Calculated properties

With r2SCAN+D3(BJ), we obtain for Al2SnTe (space group #122) a theoretical minimum direct band gap of 1.469 eV.
Calculations on FeO (space group #15) with r2SCAN+U yield an E(lowest non-altermagnetic order) − E(lowest altermagnetic order) of -25.6 meV per magnetic atom.
With hybrid DFT (HSE06), we obtain for RbK3(SeO3)2 (space group #147) a theoretical E_g of 5.67 eV.
Calculations on FeRhPt2 (space group #65) with DFT (r2SCAN) yield a D(E_F) with spin-orbit interaction of 0.83 per eV per atom and an atomization energy per atom with SOC of 5.26 eV atom⁻¹.
With DFT (PBEsol), we obtain for TaCoCu2Al4 (space group P4/mmm) a formation energy per atom of -0.18 eV atom⁻¹.
With DFT (r2SCAN), we obtain for the (101) surface of Ba2RhO4 (space group #139) (terminated by a half layer of O, with Ba beneath) a work function of 3.01 eV.
Calculations on Ba7Fe7F34 (space group #12) with r2SCAN+U yield an energy above the convex hull of 0.0 meV per atom and a density of 4.54 g/cm3.
With DD-RSH-CAM, we obtain for Si on Be's site in Be2SnSiAs4 (space group I-4) (site 2a at 0 0 0) (remark: further charges may be stable) an E(2+/1+) - E_VBM of 1.22 eV, an E_CBM - E(2+/1+) of 0.12 eV, an E(1+/0) - E_VBM of 1.31 eV and an E_CBM - E(1+/0) of 0.03 eV.